DFT results

crystal & symmetry & functional & result \\
\hline
ScHf2Cu4Ge4 & Immm & r2SCAN & principal EFG component V$_{zz}$ at the Sc site 0.20 ×10²¹ V/m²; electric field gradient asymmetry η at the scandium nucleus 0.33; unsigned quadrupole coupling constant (QCC) of Sc 1.06 MHz; highest nuclear quadrupole resonance frequency of scandium 0.224 MHz; principal EFG component V$_{zz}$ at the Hf site 8.62 ×10²¹ V/m²; electric field gradient asymmetry η at the hafnium nucleus 0.63 \\
C9H4I2OS2 & P21/c & r2SCAN+rVV10 & principal EFG component V$_{zz}$ at the O site -17.6 ×10²¹ V/m²; electric field gradient asymmetry η at the oxygen nucleus 0.18; unsigned quadrupole coupling constant (QCC) of O 10.9 MHz; highest nuclear quadrupole resonance frequency of oxygen 3.24 MHz \\
PdBr2 & C2/c & r2SCAN+rVV10 & principal EFG component V$_{zz}$ at the Br site -41.6 ×10²¹ V/m²; electric field gradient asymmetry η at the bromine nucleus 0.07; unsigned quadrupole coupling constant (QCC) of Br 310 MHz; highest nuclear quadrupole resonance frequency of bromine 155 MHz \\
tetragonal Ni1 Pd2 Ta1 & I4/mmm & r2SCAN & principal EFG component V$_{zz}$ at the Ta site -7.05 ×10²¹ V/m²; electric field gradient asymmetry η at the tantalum nucleus 0.00; unsigned quadrupole coupling constant (QCC) of Ta 541 MHz; highest nuclear quadrupole resonance frequency of tantalum 116 MHz; principal EFG component V$_{zz}$ at the Ni site -7.20 ×10²¹ V/m²; electric field gradient asymmetry η at the nickel nucleus 0.00 \\
trigonal Ge1 K2 O21 S6 & P-3 & r2SCAN & principal EFG component V$_{zz}$ at the Ge site 2.48 ×10²¹ V/m²; electric field gradient asymmetry η at the germanium nucleus 0.00; unsigned quadrupole coupling constant (QCC) of Ge 11.7 MHz; highest nuclear quadrupole resonance frequency of germanium 1.96 MHz \\
Rb2Cd2Te2Se & C2/m & r2SCAN+rVV10 & principal EFG component V$_{zz}$ at the Rb site 4.67 ×10²¹ V/m²; electric field gradient asymmetry η at the rubidium nucleus 0.04; unsigned quadrupole coupling constant (QCC) of Rb 15.1 MHz; highest nuclear quadrupole resonance frequency of rubidium 7.54 MHz; principal EFG component V$_{zz}$ at the Cd site 3.47 ×10²¹ V/m²; electric field gradient asymmetry η at the cadmium nucleus 0.91 \\
orthorhombic CdCl$_2$·H$_2$O & Cmcm & r2SCAN+rVV10 & principal EFG component V$_{zz}$ at the H site 3.65 ×10²¹ V/m²; electric field gradient asymmetry η at the hydrogen nucleus 0.10; unsigned quadrupole coupling constant (QCC) of H 0.253 MHz; highest nuclear quadrupole resonance frequency of hydrogen 0.196 MHz; principal EFG component V$_{zz}$ at the Cl site -7.41 ×10²¹ V/m²; electric field gradient asymmetry η at the chlorine nucleus 0.08 \\
MnPd5In2 & Fmmm & r2SCAN & principal EFG component V$_{zz}$ at the Mn site 1.50 ×10²¹ V/m²; electric field gradient asymmetry η at the manganese nucleus 0.65; unsigned quadrupole coupling constant (QCC) of Mn 12.0 MHz; highest nuclear quadrupole resonance frequency of manganese 3.36 MHz; principal EFG component V$_{zz}$ at the In site 3.73 ×10²¹ V/m²; electric field gradient asymmetry η at the indium nucleus 0.11 \\
orthorhombic C$_6$H$_9$NO$_3$ & Pca2$_1$ & r2SCAN+rVV10 & principal EFG component V$_{zz}$ at the N site -8.03 ×10²¹ V/m²; electric field gradient asymmetry η at the nitrogen nucleus 0.33; unsigned quadrupole coupling constant (QCC) of N 3.97 MHz; highest nuclear quadrupole resonance frequency of nitrogen 3.31 MHz \\
tetragonal Ga1 Na1 Se4 Zn2 & I-42m & r2SCAN+rVV10 & principal EFG component V$_{zz}$ at the Na site 0.55 ×10²¹ V/m²; electric field gradient asymmetry η at the sodium nucleus 0.00; unsigned quadrupole coupling constant (QCC) of Na 1.39 MHz; highest nuclear quadrupole resonance frequency of sodium 0.695 MHz; principal EFG component V$_{zz}$ at the Zn site 2.38 ×10²¹ V/m²; electric field gradient asymmetry η at the zinc nucleus 0.00 \\
monoclinic C$_8$H$_6$Br$_2$HgN$_4$ & P2$_1$/c & r2SCAN+rVV10 & principal EFG component V$_{zz}$ at the Br site 34.8 ×10²¹ V/m²; electric field gradient asymmetry η at the bromine nucleus 0.35; unsigned quadrupole coupling constant (QCC) of Br 260 MHz; highest nuclear quadrupole resonance frequency of bromine 133 MHz \\
TeSO4 & Cc & r2SCAN & principal EFG component V$_{zz}$ at the Te site -48.9 ×10²¹ V/m²; electric field gradient asymmetry η at the tellurium nucleus 0.13; principal EFG component V$_{zz}$ at the S site -22.1 ×10²¹ V/m²; electric field gradient asymmetry η at the sulfur nucleus 0.29; unsigned quadrupole coupling constant (QCC) of S 37.2 MHz; highest nuclear quadrupole resonance frequency of sulfur 18.8 MHz \\
hexagonal C2 Ge1 In1 Zr4 & P-6m2 & r2SCAN & principal EFG component V$_{zz}$ at the In site -26.0 ×10²¹ V/m²; electric field gradient asymmetry η at the indium nucleus 0.00; unsigned quadrupole coupling constant (QCC) of In 485 MHz; highest nuclear quadrupole resonance frequency of indium 80.8 MHz; principal EFG component V$_{zz}$ at the Ge site -22.5 ×10²¹ V/m²; electric field gradient asymmetry η at the germanium nucleus 0.00 \\
RbAgAu2S2 & C2/m & r2SCAN+rVV10 & principal EFG component V$_{zz}$ at the S site -5.17 ×10²¹ V/m²; electric field gradient asymmetry η at the sulfur nucleus 0.08; unsigned quadrupole coupling constant (QCC) of S 8.68 MHz; highest nuclear quadrupole resonance frequency of sulfur 4.35 MHz \\
BaMnP2O7 & P-1 & r2SCAN+U & principal EFG component V$_{zz}$ at the Ba site 8.80 ×10²¹ V/m²; electric field gradient asymmetry η at the barium nucleus 0.60; unsigned quadrupole coupling constant (QCC) of Ba 50.2 MHz; highest nuclear quadrupole resonance frequency of barium 26.6 MHz; principal EFG component V$_{zz}$ at the Mn site 6.58 ×10²¹ V/m²; electric field gradient asymmetry η at the manganese nucleus 0.48 \\
monoclinic Na2 O2 S1 Ti1 & C2/c & r2SCAN & principal EFG component V$_{zz}$ at the Ti site 6.12 ×10²¹ V/m²; electric field gradient asymmetry η at the titanium nucleus 0.29; unsigned quadrupole coupling constant (QCC) of Ti 36.6 MHz; highest nuclear quadrupole resonance frequency of titanium 7.77 MHz; principal EFG component V$_{zz}$ at the O site 0.84 ×10²¹ V/m²; electric field gradient asymmetry η at the oxygen nucleus 0.88 \\